Computed values

Task: estimate the r²SCAN result for Zr2Co3Ga in P63/mmc.
Answer: nearest-neighbour spacing d(Co–Co) 2.38 Å, shortest Co–Ga bond length 2.55 Å and shortest Zr–Co bond length 2.89 Å

Q: What does r2SCAN+rVV10 give for K4HCl2F in P2/m?
A: The shortest K–F bond length is 2.76 Å, the shortest K–H bond length is 2.82 Å and the shortest K–Cl bond length is 3.03 Å.

Q: What does r²SCAN give for LiTi2CoIr2Al2 in No. 115?
A: The shortest Ti–Co bond length is 2.60 Å, the shortest Ti–Ir bond length is 2.60 Å, the shortest Co–Al bond length is 2.61 Å, the shortest Ir–Al bond length is 2.61 Å and the shortest Li–Al bond length is 2.62 Å.

Task: estimate the r2SCAN+rVV10 result for WMo2Se4S2 in P3m1.
Answer: shortest W–S bond length 2.43 Å and shortest Mo–Se bond length 2.52 Å

Task: estimate the r²SCAN result for NaY2SbO6 in No. 146.
Answer: shortest Sb–O bond length 1.99 Å, shortest Y–O bond length 2.20 Å and shortest Na–O bond length 2.27 Å

Q: What does r²SCAN give for melilite-type Sm2Be2GeO7?
A: The shortest Be–O bond length is 1.56 Å, the shortest Ge–O bond length is 1.75 Å and the shortest Sm–O bond length is 2.32 Å.

Q: What does r²SCAN give for NdNi2Sb2 in No. 139?
A: The shortest Ni–Sb bond length is 2.48 Å and the shortest Nd–Sb bond length is 3.39 Å.

Q: What does r²SCAN give for Zr2FeIr3 in R-3m?
A: The shortest Fe–Ir bond length is 2.51 Å and the shortest Zr–Ir bond length is 2.90 Å.

Task: estimate the r²SCAN result for K2SnCl2F4 in No. 139.
Answer: shortest Sn–F bond length 1.98 Å, shortest Sn–Cl bond length 2.43 Å and shortest K–F bond length 2.64 Å

Task: estimate the r2SCAN+rVV10 result for SrAl in No. 166.
Answer: nearest-neighbour spacing d(Al–Al) 2.60 Å and shortest Sr–Al bond length 3.44 Å

Q: What does r²SCAN give for Sc3PS2 in No. 164?
A: The shortest Sc–P bond length is 2.60 Å and the shortest Sc–S bond length is 2.61 Å.

Q: What does r2SCAN+rVV10 give for LiTl3Zr2Se6 in No. 12?
A: The shortest Zr–Se bond length is 2.69 Å, the shortest Li–Se bond length is 2.77 Å and the shortest Tl–Se bond length is 3.19 Å.

Q: What does r2SCAN+rVV10 give for KPuSn2Cl8 in No. 2?
A: The shortest Sn–Cl bond length is 2.53 Å, the shortest Pu–Cl bond length is 2.72 Å and the shortest K–Cl bond length is 3.04 Å.

Q: What does r²SCAN give for ScNi4As2 in P42/mnm?
A: The shortest Ni–As bond length is 2.34 Å and the shortest Sc–As bond length is 2.82 Å.

Task: estimate the r²SCAN result for RhSe in No. 160.
Answer: shortest Rh–Se bond length 2.45 Å

Q: What does r²SCAN give for Sr4Ag2Zn in R-3m?
A: The shortest Sr–Ag bond length is 3.33 Å and the shortest Sr–Zn bond length is 3.34 Å.

Q: What does r²SCAN give for Au5Zn2Al2 in No. 12?
A: The shortest Au–Zn bond length is 2.65 Å and the shortest Au–Al bond length is 2.66 Å.

Task: estimate the r2SCAN+rVV10 result for CaPb4S5 in No. 71.
Answer: shortest Ca–S bond length 2.85 Å and shortest Pb–S bond length 2.93 Å

Task: estimate the r2SCAN+rVV10 result for AcCI in No. 12.
Answer: nearest-neighbour spacing d(C–C) 1.32 Å, shortest Ac–C bond length 2.62 Å and shortest Ac–I bond length 3.36 Å

Task: estimate the r²SCAN result for PdPt14Cu in Amm2.
Answer: shortest Pt–Cu bond length 2.73 Å, nearest-neighbour spacing d(Pt–Pt) 2.73 Å and shortest Pd–Cu bond length 2.75 Å

Q: What does r2SCAN+rVV10 give for C10H4I2 in P21/c?
A: The shortest C–H bond length is 1.08 Å, the nearest-neighbour spacing d(C–C) is 1.22 Å and the shortest C–I bond length is 1.98 Å.

Q: What does r²SCAN give for MnAu2Zn5 in I4/mmm?
A: The shortest Au–Zn bond length is 2.64 Å, the shortest Mn–Zn bond length is 2.68 Å and the nearest-neighbour spacing d(Zn–Zn) is 2.68 Å.

Task: estimate the r²SCAN result for Ca2CeZrP4 in P2/m.
Answer: shortest Zr–P bond length 2.69 Å, shortest Ce–P bond length 2.80 Å and shortest Ca–P bond length 2.88 Å

Q: What does r2SCAN+U give for Sr2CeTaO6 in No. 14?
A: The shortest Ta–O bond length is 2.00 Å, the shortest Ce–O bond length is 2.35 Å and the shortest Sr–O bond length is 2.50 Å.

Q: What does r2SCAN+rVV10 give for Cs4NpBr7 in No. 12?
A: The shortest Np–Br bond length is 2.84 Å and the shortest Cs–Br bond length is 3.47 Å.

Q: What does r²SCAN give for V5As3 in No. 62?
A: The shortest V–As bond length is 2.50 Å.

Q: What does r²SCAN give for Sc3ZrAl8 in No. 160?
A: The nearest-neighbour spacing d(Al–Al) is 2.65 Å, the shortest Sc–Al bond length is 3.11 Å and the shortest Zr–Al bond length is 3.11 Å.

Task: estimate the r²SCAN result for MnZn15 in No. 187.
Answer: shortest Mn–Zn bond length 2.66 Å and nearest-neighbour spacing d(Zn–Zn) 2.66 Å

Task: estimate the r²SCAN result for La3PdGe3 in No. 12.
Answer: nearest-neighbour spacing d(Ge–Ge) 2.50 Å, shortest Pd–Ge bond length 2.58 Å and shortest La–Ge bond length 3.08 Å

Q: What does r²SCAN give for Sc2TiAuO in No. 123?
A: The shortest Ti–O bond length is 2.08 Å, the shortest Sc–O bond length is 2.17 Å and the shortest Sc–Au bond length is 3.01 Å.

Q: What does r2SCAN+U give for Rb3CrF7 in P4/mbm?
A: The shortest Cr–F bond length is 1.81 Å and the shortest Rb–F bond length is 2.78 Å.

Q: What does r²SCAN give for MgAg4In2 in P63/mmc?
A: The shortest Mg–Ag bond length is 2.71 Å, the shortest Ag–In bond length is 2.72 Å and the nearest-neighbour spacing d(Ag–Ag) is 2.80 Å.